Simulation summary

MnPdAu (Cm) was studied in DFT (r2SCAN), where its volume per atom equals 16 Å^3/atom.

Within PET-OMAD-S (machine-learned potential), Ti8Mo2NiPt (I4/mmm) (-1.5% biaxial strain in the (100) plane) is found to have a lowest ω_opt(Γ) (< 0 if imaginary) of -40.35 1/cm.

La₂Pd₅Ga₅ (Pmmm) was studied in DFT (r2SCAN), where its average QTAIM charge of La equals 1.56 e, its average QTAIM charge of Pd equals -0.68 e and its average QTAIM charge of Ga equals 0.06 e.

An O-site vacancy (V(O)) in Zn₂WO₄ (C2/c) was studied in DD-RSH-CAM, where its trap level Et − Ev (+1/+2) equals 0.19 eV, its trap depth Ec − Et (+1/+2) equals 1.93 eV, its trap level Et − Ev (-2/-1) equals 1.40 eV and its trap depth Ec − Et (-2/-1) equals 0.72 eV.

Within DFT (r2SCAN), BaSrCaWO₆ (Cm) is found to have a density of 6.29 g/cm3.

The (100) surface of InGa₂As₂Sb (Imm2) (6.3 Å film) was studied in DFT (PBEsol), where its surface ionization energy equals 4.8 eV.

Within rVV10, NiO2F2 (P-1) is found to have a lowest ω_opt(Γ) (< 0 if imaginary) of 147.1 1/cm.

Within PBE0, the Li-S pair (Li(Zn)–S(O)) in ZnO (remark: Li_Zn probably holds its hole too weakly here) is found to have a complex binding energy (Li(Zn)⁻¹ + S(O)⁰ → (Li(Zn)–S(O))⁻¹, positive if bound) of 0.04 eV.

Within DFT (r2SCAN), Zr2Ni2Cu2InAl (P-4m2) is found to have a L* of 70, a colour parameter a* of 5, a CIELAB b* of -3 and a chroma C* of 6.

Within r²SCAN+rVV10, C₂₄H₃₀F₈N₂O₆ (P1̄) is found to have an electron effective mass along a direction 24° from [011] of 3.1 m0, an electron effective mass at 10° from the a axis of 4.0 m0 and an electron effective mass along a direction 10° from [011̄] of 21 m0.

Within HSE06+D3, PtTiF₇ (Ama2) is found to have a volume per atom of 14 Å^3/atom.

Within DFT (r2SCAN), HfTaCo₄ (F4̄3m) is found to have a Hf 5d PDOS at EF (states/eV/Hf atom) of 0.81, a Ta 5d PDOS at EF (states/eV/Ta atom) of 1.63 and a Co 3d PDOS at EF (states/eV/Co atom) of 0.51.

Within HSE06 + spin-orbit coupling, n-type conduction in LiBiF₆ (R3̄) is found to have a Seebeck coefficient α for a doping density of 1e+18/cm³ at 300 K of -523 μV K⁻¹, a Seebeck coefficient α for a doping density of 1e+19/cm³ at 300 K of -327 μV K⁻¹, a Seebeck coefficient α for a doping density of 1e+20/cm³ at 300 K of -147 μV K⁻¹ and a Seebeck coefficient α for a doping density of 1e+21/cm³ at 300 K of -41 μV K⁻¹.

ScZrNiZn (F4̄3m) was studied in DFT (r2SCAN), where its average QTAIM charge of Sc equals 1.52 e, its average QTAIM charge of Zr equals 1.28 e, its average QTAIM charge of Ni equals -1.60 e and its average QTAIM charge of Zn equals -1.19 e.

Cs₃W₂Cl₉ (P6₃/mmc) was studied in r²SCAN+U+rVV10, where its magnitude of the W spin magnetic moment with spin-orbit coupling equals 1.75 μ_B.

Ca2Ag5Ga2 (P4/mmm) was studied in DFT (r2SCAN), where its unscreened Drude plasma energy equals 5.92 eV, its lowest principal unscreened plasma frequency equals 4.76 eV, its lowest plasmon energy ħω_pl equals 10.55 eV, its negative of the ratio of the real to the imaginary part of the permittivity at 633 nm equals 1.2, its opaque-surface solar absorptance α_sol equals 24 % and its daylight transmittance of a 10 nm film equals 35 %.